Calculated properties

When Sc2Zr3Ti3P4 (Pmm2) is calculated with PBEsol+DMFT, the electronic heat capacity coefficient is 24.65 mJ/(mol K²).

We ran r2SCAN on CaCuSn2 (#71) and found that its E above hull is 38 meV per atom, its E_coh per atom is 3.50 eV per atom, its electronic DOS g(EF) is 0.29 per eV per atom, its unenhanced Sommerfeld coefficient γ is 2.68 mJ/(mol K²), its volumetric mass density is 5.99 g/cm3 and its energy of formation including the spin-orbit interaction is -0.378 eV per atom.

We ran PBEsol+DMFT on double perovskite Ba2YMoO6 and found that its electronic heat capacity coefficient is 23.34 mJ/(mol K²).

We ran PBEsol on NaCl-type BaTe and found that its isotropically averaged linear thermal expansion coefficient (TEC) at room temperature is 14.70 ppm/K, its Grüneisen coefficient at a temperature of 300 K is 1.452, its heat capacity at constant pressure (300 K) is 50.16 J/(mol K) and its third-law entropy at 298.15 K is 100.04 J/(mol K). As measured, it has a standard entropy of 99.6 J/(mol K) (298 K).

We ran r²SCAN+rVV10 on amorphous germanium-arsenic-tellurium (29 at.% Ge, 22 at.% As and 49 at.% Te) (remark: a learned potential made the glass) and found that its vibrational entropy S_vib at room temperature is 5.33 k_B per atom and its zero-point vibrational energy (ZPVE) is 22.7 meV per atom.

When La2PdPt (#166) is calculated with r2SCAN, the E above hull is 51 meV per atom, the E_coh per atom is 5.43 eV per atom, the electronic DOS g(EF) is 0.56 per eV per atom, the unenhanced Sommerfeld coefficient γ is 5.28 mJ/(mol K²), the volumetric mass density is 8.83 g/cm3 and the energy of formation including the spin-orbit interaction is -0.988 eV per atom.

We ran PBEsol+DMFT on PdCu2Te6 (#162) ((0001) biaxial strain, ε = +1%) and found that its electronic heat capacity coefficient is 10.629 mJ/(mol K²).

We ran r²SCAN+rVV10 on NaTlPb2Se4 (#10) and found that its E above hull is 33 meV per atom, its E_coh per atom is 3.21 eV per atom, its electronic DOS g(EF) is 0.32 per eV per atom, its unenhanced Sommerfeld coefficient γ is 5.92 mJ/(mol K²), its volumetric mass density is 7.48 g/cm3 and its energy of formation including the spin-orbit interaction is -0.585 eV per atom.